crystal	space group	case	lab value	theory	remark	result
Rb4AuO4	I4/m	-	-	r²SCAN	-	site-resolved magnetic moment (Au) 0.24 μB; site-resolved magnetic moment (O) 0.16 μB
rhombohedral CoPt2Sn4	#166	-	-	r²SCAN	metallic, and in good metals electrons carry most of the heat	Pugh's ratio B/G 2.65; v_l 3.89 km s⁻¹; v_t 1.95 km s⁻¹; average sound velocity 2.19 km s⁻¹; Debye temperature 238 K; minimum lattice thermal conductivity κ_min 0.58 W/m·K
Y(10-10) contact to ML WSi2N4	-	-	-	r2SCAN+rVV10	-	work of separation without relaxation 0.410 J m⁻²; interfacial separation d_int 2.61 Å; work function Φ of the contact 3.44 eV; change in E_vac after adding the 2D layer -0.565 eV
tetragonal LaPd2SbSn	#129	-	-	r²SCAN	-	ε′(633 nm) -0.25; ε″(633 nm) 15
monoclinic AgLaZn	#12	-	-	r²SCAN	-	Bader partial charge averaged over La sites 1.38 e; Bader partial charge averaged over Ag sites -0.90 e; Bader partial charge averaged over Zn sites -0.48 e
orthorhombic BaCaK2Sb2	#26	-	-	r2SCAN+rVV10	-	E_above_hull 0.0 meV per atom; E_coh per atom 2.99 eV/atom; theoretical density 3.59 g/cc; formation energy with SOC -1.012 eV/atom
tetragonal Ag2AuY3	#123	-	-	r²SCAN	-	ε′(633 nm) -4.0; ε″(633 nm) 5.9
orthorhombic Hg2MgSe5Zn2	#20	-	-	SOGGA	-	calculated min. direct gap 0.283 eV
La8Ir3PtTe4	R-3m	-	-	r2SCAN+rVV10	-	interband imaginary permittivity ε″ at 0.5 eV 8.2; interband imaginary permittivity ε″ at 0.75 eV 8.6; interband imaginary permittivity ε″ at 1 eV 8.4; interband imaginary permittivity ε″ at 1.25 eV 8.9; interband imaginary permittivity ε″ at 1.5 eV 6.5; interband imaginary permittivity ε″ at 2 eV 5.8
monoclinic CrKO7V2	#13	-	-	r2SCAN+U	-	one-dimensional rms displacement of K atoms at 0 K 0.065 Å; one-dimensional rms displacement of Cr atoms at 0 K 0.037 Å; one-dimensional rms displacement of V atoms at 0 K 0.038 Å; one-dimensional rms displacement of O atoms at 0 K 0.057 Å
monoclinic (H3O)2GeF6·2H2O	#14	-	-	r2SCAN+rVV10	-	E_above_hull 0.0 meV per atom; E_coh per atom 3.73 eV/atom; theoretical density 2.33 g/cc
orthorhombic AlGeHf	#63	-	-	LDA	-	DOS within ~0.2 eV of E_F 0.429 states/eV per atom
Au6SiBi2	Fm-3m	-	-	r²SCAN	-	mean Au Bader volume 21.5 Å^3; mean Si Bader volume 10.1 Å^3; mean Bi Bader volume 22.9 Å^3
bixbyite In2O3	Ia-3	F on O's site next to Hf on In's site	-	r²SCAN	-	association energy (positive = bound) for (F_O–Hf_In)•• formed from F_O• + Hf_In• -0.50 eV
non-crystalline In19.6Zn10.4Sn10O59.9	-	-	-	r2SCAN+rVV10	a learned potential made the glass	mass per unit volume 6.54 g/cc
monoclinic Cu3Pd4Ti2	#12	-	-	r²SCAN	-	interband imaginary permittivity ε″ at 3 eV 23; interband imaginary permittivity ε″ at 5 eV 6.4
rhombohedral CaNi4O8	#166	+1.5% (0001) biaxial strain	-	r²SCAN	-	net magnetization 0.2 μB/atom
wurtzite BeO	P63mc	+5.4% shear strain between [11-20] and [0001]	unstrained BeO (hexagonal, P63mc): refractive index 1.719 (293 K); unstrained BeO (wurtzite, P63mc): exciton binding energy 175 meV, or 0.175 eV	HSE06+BSE	-	electron–hole binding energy of the lowest direct excitonic state 0.647 eV; lowest bright exciton energy 8.726 eV; RI at 589 nm (incl. excitons) 1.793
tetragonal CoNi15	#123	-	-	r²SCAN	-	zz component of the Co electric-field-gradient tensor in its principal axis system -1.52 ×10²¹ V/m²; asymmetry parameter η of the Co EFG tensor 0.00; unsigned quadrupole coupling constant (QCC) of Co 15.5 MHz; highest Co NQR frequency 3.32 MHz
Cu3Hf3S8	R-3m	-	-	r²SCAN	-	atomic volume 19 Å3/atom
rhombohedral InN2Sc	#166	at 10 gigapascals	-	PET-OMAD-S (machine-learned potential)	-	isotropic average of the lattice thermal conductivity tensor at 300 K 18.17 W/m·K; phonon thermal conductivity perpendicular to the c-axis at 300 K 19.91 W/m·K; c-axis lattice thermal conductivity at 300 K 14.69 W/m·K; directionally averaged lattice thermal conductivity at 300 K without isotope scattering 18.20 W/m·K
In2GaAlSb4	Amm2	-0.5% biaxial strain in the (001) plane	-	r²SCAN	-	atomic volume 32 Å3/atom
PbTiF5	C2/c	-	-	HSE	-	maximum absolute local magnetic moment on Ti (atomic-sphere integration) 0.70 μB
Li6Sr3Nb2O11	Pmma	-	-	r²SCAN	-	square root of the a-axis mean-square displacement of Nb at 298 K 0.064 Å; rms displacement u_rms of Nb along [010] at T = 298 K 0.061 Å; 298 K rms displacement ⟨u_c²⟩^(1/2) of niobium atoms 0.063 Å; square root of the a-axis mean-square displacement of O at 298 K 0.088 Å; rms displacement u_rms of O along [010] at T = 298 K 0.083 Å; 298 K rms displacement ⟨u_c²⟩^(1/2) of oxygen atoms 0.086 Å